Simulation summary

[r2SCAN meta-GGA] Al5MoTi4 (P4/mmm): magnetic moment = 0.00 μB/formula unit
[r²SCAN+rVV10] Lu2In (P63/mmc) (remark: the magnetic order is undecided): total magnetic moment = 0.42 μB per formula unit
[HSE06 hybrid DFT] SmSF (R-3m) (remark: another spin order may be lower): total magnetic moment per formula unit = 5.00 μ_B
[r2SCAN meta-GGA] TlBi (P4/mmm): magnetic moment per formula unit = 0.00 μB
[r2SCAN meta-GGA] AlPd6Co (P4/mmm) (remark: not the ground state): net moment per formula unit = 0.00 μB
[DFT (PBEsol)] Tc4ZrGe2 (P42/mnm): net magnetic moment = 0.00 μB per formula unit
[r2SCAN meta-GGA] Pd3FeLi2 (Cmmm): total magnetic moment = 4.01 μB per formula unit
[rev-vdW-DF2] BiSe2 (C2/m): total spin moment = 0.00 μB/formula unit
[r²SCAN+rVV10] PtY2P2S (P1) (remark: the magnetic order is undecided): magnetic moment = 0.17 μB/formula unit
[DFT (PBEsol)] Ni7ScO12 (Im-3): magnetic moment = 0.06 μB/formula unit
[DFT (PBE)] BiPd2Np3As2 (R-3m): net moment per formula unit = 12.0 μB
[r2SCAN meta-GGA] Rh2CuAg3O6 (C2/m): magnetic moment per formula unit = 0.00 μB
[r²SCAN+rVV10] tetragonal Nb2Bi2PbO9: magnetic moment = 0.00 μB/formula unit
[r²SCAN+rVV10] ZnHg3S4 (P-43m): magnetic moment = 0.00 μB per formula unit
[PBEsol+SOC] Co5Ge (P2/m) (remark: another spin order may be lower): total magnetic moment per formula unit = 6.49 μB
[r2SCAN meta-GGA] Be3PtIr3Tc (Amm2): total magnetic moment = 0.00 μB/formula unit
[GAM] MnF6 (R-3) (remark: another spin order may be lower): total spin moment = 1.00 μB/formula unit
[r2SCAN meta-GGA] SnIrNaH6 (F-43m): total magnetic moment = 0.00 μB per formula unit
[DFT (PBEsol)] PdCoFe (I4mm) (remark: another spin order may be lower): net magnetic moment = 4.74 μB/formula unit
[r2SCAN meta-GGA] SnAuCu5Ge (Pmm2): total moment μ_tot = 0.00 μB per formula unit
[r2SCAN meta-GGA] Fe6VGe (P4/mmm): magnetic moment = 12.67 μB per formula unit
[vdW-DF-cx] Sn2Fe3Cr3 (P-6m2) (remark: another spin order may be lower): net magnetic moment = 6.99 μB/formula unit
[r2SCAN meta-GGA] ScHf9Ir3Si (P63/mmc): total magnetic moment = 0.00 μB per formula unit
[r2SCAN meta-GGA] Ba3Al2Si3 (P-62c): total spin moment = 0.00 μB per formula unit